First-principles data

compound  symmetry  expt.  theory  result
K3Y2UTe6  C2/m  -  r2SCAN+rVV10  ΔE_hull 2 meV per atom; cohesive energy E_c 4.23 eV/atom; ρ 5.04 g/cm^3; ΔH_f (incl. SOC) -1.507 eV/atom
BaC2O4·2H2O  P21/c, No. 14  -  r2SCAN+rVV10  ΔE_hull 29 meV per atom; cohesive energy E_c 4.97 eV/atom; ρ 3.17 g/cm^3
chlorapatite (Ca5(PO4)3Cl)  P63/m, No. 176  density = 3.199 g/cm³ (chlorapatite, hexagonal, calculated from X-ray cell)  r2SCAN  ΔE_hull 0.0 meV per atom; cohesive energy E_c 5.81 eV/atom; ρ 3.17 g/cm^3
ordered Cs0.75Li0.25Br  Pnma, No. 62  -  r2SCAN+rVV10  ΔE_hull 23 meV per atom; cohesive energy E_c 3.19 eV/atom; ρ 3.99 g/cm^3
AgBi3O2(PO4)2  P1, No. 1  -  r2SCAN  ΔE_hull 5 meV per atom; cohesive energy E_c 4.59 eV/atom; ρ 7.03 g/cm^3; ΔH_f (incl. SOC) -1.688 eV/atom
Ba7EuIr2O12  R32  -  r2SCAN  ΔE_hull 8 meV per atom; cohesive energy E_c 5.40 eV/atom; ρ 7.52 g/cm^3; ΔH_f (incl. SOC) -2.470 eV/atom
Ag3AsS4  I-42m  -  r2SCAN  ΔE_hull 10 meV per atom; cohesive energy E_c 3.05 eV/atom; ρ 4.81 g/cm^3
KCaFeBr5  C2/c, No. 15  -  r2SCAN+U+rVV10  ΔE_hull 56 meV per atom; ρ 3.34 g/cm^3
Ba2SrGa2O6  I4/mmm, No. 139  -  r2SCAN  ΔE_hull 47 meV per atom; cohesive energy E_c 5.19 eV/atom; ρ 6.14 g/cm^3
Ba4SnP  C2/c, No. 15  -  r2SCAN  ΔE_hull 68 meV per atom; cohesive energy E_c 3.30 eV/atom; ρ 4.08 g/cm^3; ΔH_f (incl. SOC) -0.837 eV/atom
Ca2Fe(PO4)2·4H2O  P-1, No. 2  density = 2.81 g/cm³ (anapaite)  r2SCAN+U  ΔE_hull 0.0 meV per atom; ρ 2.83 g/cm^3
C8H10Br2MnN4O2  C2/c, No. 15  -  r2SCAN+rVV10  ΔE_hull 198 meV per atom; cohesive energy E_c 4.66 eV/atom; ρ 2.26 g/cm^3
C7H3Cl2NO4  P-1  -  r2SCAN+rVV10  ΔE_hull 394 meV per atom; cohesive energy E_c 5.00 eV/atom; ρ 1.87 g/cm^3
RbAg3Cd4F12  Im-3  -  r2SCAN  ΔE_hull 30 meV per atom; cohesive energy E_c 3.33 eV/atom; ρ 5.84 g/cm^3
CsRhF6  R-3  -  r2SCAN  ΔE_hull 0.0 meV per atom; cohesive energy E_c 3.51 eV/atom; ρ 4.17 g/cm^3
alpha-sodium metavanadate  -  density = 2.91 g/cm³ (α, monoclinic, single crystal, directly measured)  r2SCAN  ΔE_hull 0.0 meV per atom; cohesive energy E_c 5.36 eV/atom; ρ 2.92 g/cm^3
delta-ZnAu2(CN)4  C2/c  -  r2SCAN  ΔE_hull 281 meV per atom; cohesive energy E_c 5.04 eV/atom; ρ 4.52 g/cm^3; ΔH_f (incl. SOC) 0.224 eV/atom
Ba2(CN2)BrCl  Cm, No. 8  -  r2SCAN+rVV10  ΔE_hull 11 meV per atom; cohesive energy E_c 5.28 eV/atom; ρ 4.02 g/cm^3
AgF  P-6m2  AgF (Fm-3m): cohesive energy = 571 kJ/mol (heats of formation), density = 7.076 g/cm³ (293 K)  r2SCAN  ΔE_hull 15 meV per atom; cohesive energy E_c 3.02 eV/atom; ρ 7.43 g/cm^3
CaHgTi2O6  C2/c, No. 15  -  r2SCAN  ΔE_hull 55 meV per atom; cohesive energy E_c 5.65 eV/atom; ρ 4.99 g/cm^3; ΔH_f (incl. SOC) -2.753 eV/atom
Ba2La2ZnW2O12  R-3  -  r2SCAN  ΔE_hull 4 meV per atom; cohesive energy E_c 6.31 eV/atom; ρ 7.60 g/cm^3; ΔH_f (incl. SOC) -2.970 eV/atom
LiTl2IrCl6  P-3m1, No. 164  -  r2SCAN+rVV10  ΔE_hull 0.0 meV per atom; cohesive energy E_c 3.43 eV/atom; ρ 5.72 g/cm^3; ΔH_f (incl. SOC) -1.218 eV/atom
Ba2PuO2(AsO4)2  C2/m, No. 12  -  r2SCAN+U  ΔE_hull 0.0 meV per atom; ρ 5.50 g/cm^3
CsK2BAs2  C2/c, No. 15  -  r2SCAN+rVV10  ΔE_hull 10 meV per atom; cohesive energy E_c 3.01 eV/atom; ρ 3.09 g/cm^3